Calculated properties

| Formula | Space group | Functional | Result |
|---|---|---|---|
| cubic boron nitride (BN) | F4̄3m | GGA-PBEsol | unit-cell volume 46.94 Å³; number of formula units Z 4; volume per atom 5.868 Å³ |
| monoclinic LiAl₂NbN₄ | P2/m | r²SCAN | unit-cell volume 72.56 Å³; number of atoms in the cell 8 |
| orthorhombic CdHg₄SeS₃Te | C222 | r²SCAN | unit-cell volume 1134 Å³; number of formula units Z 4 |
| tetragonal Y₄Bi₃Te₃ | P4mm | r2SCAN+rVV10 | unit-cell volume (Z = 1) 303.5 Å³; volume per atom 30.35 Å³ |
| trigonal elemental selenium (Se) | P3₁21 | SevenNet-l3i5+D3(BJ) (machine-learned potential) | unit-cell volume 76.00 Å³; number of atoms in the cell 3; volume per atom 25.33 Å³ |
| Ag3Fe4O8 | C2/m | r2SCAN+U | unit-cell volume (30 atoms) 390.6 Å³ |
| rhombohedral ZrHfCN | R3m | MACE-MPA-0 (machine-learned potential) | unit-cell volume (hexagonal axes) 147.2 Å³; number of atoms in the cell 12; volume per atom 12.27 Å³ |
| trigonal Al₃B₅P₅As₃ | P3m1 | LDA | unit-cell volume 241.9 Å³; number of atoms in the cell 16 |